Calculated properties

Crystal & Space group & Case & Theory & Remark & Result \\
\hline
P-3m1 La2O2Se(0001) on P63/mmc MoTe2(0001) & - & - & r²SCAN+rVV10 with HSE06 band edges & - & valence offset (film less substrate) 0.200 eV; conduction offset (film less substrate) 2.25 eV \\
triclinic CuCm2(SO4)2(TeO3)2 & P-1 & - & DFT-r2SCAN & - & formation energy -1.91 eV/atom \\
ZrNbSe4 & I-4m2 & - & DFT-HSE06 & - & density of states within about 0.2 eV of the Fermi level 0.328 states/eV per atom \\
Ca3Ge4 & P63/m & Ga on Ge's site, site 6h at 0.37 0.06 0.25 & r²SCAN with HSE06 band edges & - & zero phonon line (electron capture at charge 0) 0.37 eV; relaxation energy (electron capture at charge 0) 0.08 eV; emission peak if radiative (electron capture at charge 0) 0.29 eV; emission width at 300 K (electron capture at charge 0) 0.15 eV \\
triclinic As3Co2NaO10 & P-1 & - & r²SCAN+U & - & Curie Weiss temperature -10 K \\
O-Ta glass (28.6 at.% Ta, balance O) & - & Cu substitutional on Ta (Cu_Ta) & DFT-HSE06 & this method missed its lab check; a learned potential made the glass; only 3 of 6 sites gave a value & standard deviation over sites of the vertical level above valence band (charge 0 to -1) 0.16 eV; standard deviation over sites of the vertical level above valence band (charge -2 to -1) 0.06 eV \\
rhombohedral CaLa2Ni9 & R3m & - & DFT-r2SCAN & - & magnetisation 0.12 T; spin polarisation at Fermi level -36 % \\
Sr4TcO6 & R-3c & - & DFT-r2SCAN & - & formation energy -2.73 eV/atom \\